Computed values

According to DFT-r2SCAN, PbAu2SiS4 [I222, orthorhombic] has a computed smallest direct gap of 1.580 eV.